{"compound": "CuIn", "space_group": "P63/mmc", "system": "at p = 5 GPa", "method": "r2SCAN meta-GGA", "frequency of the lowest Γ-point optical mode (negative values denote imaginary frequencies) [cm^-1]": 113.7}
{"compound": "SnAgY", "space_group": "P63mc", "method": "PBEsol+SOC", "ρ_a(300 K) [uOhm cm]": 22, "electrical resistivity along the c axis at 300 K [uOhm cm]": 60}
{"compound": "ZnAu2Ag9", "space_group": "P4/mmm", "method": "r2SCAN meta-GGA", "average volume per atom [Å^3/atom]": 17.0}
{"compound": "PtLa2O4", "space_group": "I4/mmm", "method": "r2SCAN meta-GGA", "incompressibility [GPa]": 142}
{"compound": "YNa2RbI6", "space_group": "C2", "method": "r2SCAN+rVV10", "E_hull [meV/atom]": 43, "E_coh per atom [eV atom⁻¹]": 3.16, "D_calc [g/cc]": 4.00, "DFT+SOC formation energy [eV atom⁻¹]": -1.533}
{"compound": "CdMg2S3(010) slab", "space_group": "Fdd2", "method": "HSE06, as a correction to r2SCAN+rVV10", "ionization energy of the lowest-energy surface (HSE06) [eV]": 7.10, "surface HSE06 electron affinity [eV]": 3.48}
{"compound": "CuPt3Sr2Si4", "space_group": "P-4m2", "method": "r2SCAN meta-GGA", "C11 [GPa]": 193, "C12 [GPa]": 62.6, "C13 [GPa]": 98.3, "C33 [GPa]": 172, "C44 [GPa]": 62.6, "C66 [GPa]": 32.0}
{"compound": "AlNaSiSe4", "space_group": "I-4", "method": "DFT (PBEsol)", "calculated energy gap [eV]": 2.87}
{"compound": "ordered Sn0.3125Ge0.6875", "space_group": "Cm", "system": "In substituting for Sn (In_Sn) (site 1 of 5), 1 of 15 replaced", "method": "r2SCAN meta-GGA", "density of states N(E) averaged over approximately E_F ± 0.4 eV [states/eV per atom]": 0.077}
{"compound": "Ta2Ca4O9", "space_group": "P21/c", "system": "Ca antisite on the Ta site (Ca_Ta), 4e Wyckoff site, (x, y, z) = (0.33, 0.51, 0.16)", "method": "r2SCAN with HSE06 band edges", "number of unpaired electrons in the +3 charge state": 0.00, "number of unpaired electrons in the +2 charge state": 1, "number of unpaired electrons in the +1 charge state": 0.00, "number of unpaired electrons in the -1 charge state": 0.00, "number of unpaired electrons in the -3 charge state": 0.00}
{"compound": "Zn2CdRb2O4", "space_group": "C2/m", "method": "HSE06 hybrid DFT", "formation energy from the elements [eV atom⁻¹]": -1.28}
{"compound": "ZnPd12Hf3", "space_group": "P4/mmm", "method": "r2SCAN meta-GGA", "partial DOS of Hf 5d states at E_F per eV and Hf atom": 0.27, "partial DOS of Pd 4d states at E_F per eV and Pd atom": 0.29, "partial DOS of Zn 3d states at E_F per eV and Zn atom": 0.017}
{"compound": "CuAg2Li3", "space_group": "Amm2", "system": "-1% (001) biaxial strain", "method": "HSE06 hybrid DFT", "density of states N(E) averaged over approximately E_F ± 0.2 eV [states/eV per atom]": 0.267}
{"compound": "Y2GaAl4Si", "space_group": "Amm2", "system": "+1.5% biaxial strain in the (001) plane, other dimensions held", "method": "r2SCAN meta-GGA", "remark": "doubtful", "strain energy [meV/atom]": 4.278}
{"compound": "Sc2CF2", "space_group": "P-3m1", "system": "C on F's site", "method": "r2SCAN+rVV10 with HSE06 band edges", "remark": "further charges may be stable", "trap level E_t − E_v (2+/3+) [eV]": 0.81, "trap depth E_c − E_t (2+/3+) [eV]": 1.05, "trap level E_t − E_v (+/2+) [eV]": 0.90, "trap depth E_c − E_t (+/2+) [eV]": 0.95, "trap level E_t − E_v (3-/+) [eV]": 1.47, "trap depth E_c − E_t (3-/+) [eV]": 0.39}
{"compound": "PbYbF7", "space_group": "P21", "method": "HSE06 hybrid DFT", "calculated energy gap [eV]": 4.96}